Calculated properties

compound & symmetry & functional & remark & result & measured \\
\hline
HoHO & F-43m & HSE & 4f levels left out & calculated least direct gap 5.48 eV & - \\
LaMg3As3 & P63/mmc & HSE & - & calculated least direct gap 1.85 eV; calculated band gap with spin-orbit coupling 1.21 eV & - \\
Sr$_{7}$GeN$_{6}$ & #60 & HSE & - & calculated least direct gap 2.17 eV; calculated band gap with spin-orbit coupling 2.15 eV & - \\
C$_{10}$H$_{16}$ClN$_{3}$O$_{3}$ & #2 & HSE & - & calculated least direct gap 2.61 eV; calculated band gap with spin-orbit coupling 2.61 eV & - \\
FeCm2SbO7 & Imma & r²SCAN+U & - & calculated least direct gap 2.20 eV; calculated band gap with spin-orbit coupling 1.75 eV & - \\
Tl$_{2}$GeBrCl$_{3}$ & #107 & HSE & - & calculated least direct gap 1.94 eV; calculated band gap with spin-orbit coupling 1.87 eV; calculated least direct gap with spin-orbit coupling 1.87 eV & - \\
Cu2Mg2Hg3CdGa2Te10 & C2 & HSE & - & calculated least direct gap 1.11 eV & - \\
AlB$_2$NdO$_6$ & R-3 & HSE & 4f levels left out & calculated least direct gap 6.97 eV & - \\
Cs$_{2}$YUSe$_{4}$ & #10 & HSE & - & calculated least direct gap 0.81 eV & - \\
Zr$_{2}$Ru$_{3}$Bi$_{2}$ & #160 & HSE & - & calculated least direct gap 0.64 eV; calculated band gap with spin-orbit coupling 0.64 eV; calculated least direct gap with spin-orbit coupling 0.64 eV & - \\
CdSn$_{4}$Se$_{5}$ & #156 & HSE & - & calculated least direct gap 0.68 eV; calculated band gap with spin-orbit coupling 0.55 eV & - \\
C$_{32}$H$_{30}$N$_{4}$O$_{4}$ & #2 & HSE & - & calculated least direct gap 4.73 eV; calculated band gap with spin-orbit coupling 4.71 eV & - \\
SnVO(PO$_{4}$) & #2 & HSE & - & calculated least direct gap 2.37 eV; calculated band gap with spin-orbit coupling 2.27 eV & - \\
cadmium selenide & #176 & HSE & - & calculated least direct gap 1.80 eV; calculated band gap with spin-orbit coupling 1.73 eV & CdSe (P63mc): band gap = 1.75 eV (n-type); CdSe (phase not stated): band gap = 1.7 eV (bulk macrocrystals) \\
LiCoBr$_{3}$ & #40 & HSE & - & calculated least direct gap 3.91 eV & - \\
BaEuAsI & #160 & HSE & - & calculated least direct gap 1.33 eV & - \\